Task: estimate the PBEsol result for lithium thioantimonate (I-42m, no. 121).
Answer: volume of the conventional unit cell 341.6 Å³ and number of formula units Z 2

Task: estimate the PET-MAD-S 1.6 (machine-learned potential) result for Pt2In3 (P-3m1).
Answer: cell volume V 100.6 Å³ and number of formula units Z 1

Q: What does HISS give for Cu2ScInS3Te (P1)?
A: The cell volume V is 184.6 Å³ and the number of formula units Z is 1.

Q: What does PET-OMat-S (machine-learned potential) give for NaIrS2 (R3m)?
A: The volume of the unit cell (hexagonal axes) is 221.4 Å³ and the number of formula units Z is 3.

Task: estimate the PBEsol result for C3 Ta2 Zr1 (P-3m1, no. 164).
Answer: unit cell volume (6 atoms) 68.86 Å³

Q: What does PBEsol give for Cr1 F6 Pb1 (R-3m, no. 166)?
A: The volume of the unit cell (hexagonal axes, Z = 3) is 304.6 Å³.

Task: estimate the rVV10+SOC result for Cd1 Se2 Sn1 (P-4m2, no. 115).
Answer: unit cell volume 271.3 Å³ and number of atoms in the cell 8

Task: estimate the PET-OMat-S+D3(BJ) (machine-learned potential) result for Y3InN4 (R-3m).
Answer: volume of the unit cell (hexagonal axes, 24 atoms) 334.5 Å³

Q: What does RPBE give for Hf3 S4 Si4 Zr1 (I4mm, no. 107)?
A: The unit cell volume is 411.8 Å³ and the number of formula units Z is 2.

Task: estimate the PET-OMat-S (machine-learned potential) result for Al1 W1 (Cmme, no. 67).
Answer: unit cell volume (Z = 4) 127.3 Å³ and volume per atom 15.91 Å³

Task: estimate the HSE06 result for Ba2 Cu1 Ir1 (R3m, no. 160).
Answer: conventional cell volume (hexagonal axes, 12 atoms) 428.5 Å³

Q: What does revPBE give for β-cristobalite SiO2 (I-42d)?
A: The unit-cell volume is 175.9 Å³ and the number of formula units Z is 4.